First-principles data

MS-B86bl predicts that Fe substituting for Pt in Pt2Sn3 [P63/mmc] (25% Fe) has a density of states within about 0.4 eV of the Fermi level of 0.370 states/eV per atom, a spin polarisation near the Fermi level of -15.54 %, a net spin moment of the cell of 1.905 μB and a largest spin moment on one atom of 1.982 μB.
DFT-r2SCAN gives YFe3 [P63/mmc] a nearest neighbours (Fe–Fe) of 2.46 Å and a nearest neighbours (Y–Fe) of 2.99 Å.
DFT-HSE06 predicts that AgPb4O4Cl [P4/n] has an electronic permittivity of 5.05, a refractive index of 2.25, a birefringence of 0.034, a reflectance below the gap of 0.148 and an electronic polarisability of 28.5 Å³ per formula unit.
DFT-PBEsol predicts that Na3TeF [Pm-3m] has a volume of 20.4 Å³ per atom.
r2SCAN+D3(BJ) predicts that a freestanding sheet of indium gallium telluride InGa2Te3 [Cm] (number of layers: 2) has a calculated smallest direct gap of 1.580 eV.
DFT-r2SCAN predicts that the scandium rhodium silicide Sc2RhSi3 [Cm] has a shear modulus of 55.0 GPa, a Young's modulus of 144 GPa, a Poisson ratio of 0.31, a density of 4.77 g/cm³, a hydrostatic bulk modulus of 124 GPa and a universal anisotropy index of 0.49.
DFT-r2SCAN predicts that Sc3FeGa5 intermetallic [Amm2] has a nearest neighbours (Fe–Ga) of 2.48 Å, a nearest neighbours (Ga–Ga) of 2.59 Å and a nearest neighbours (Sc–Ga) of 2.78 Å.
HSE06+D3 predicts that SnAs2Te4 [R-3m] has a calculated least direct gap of 0.37 eV.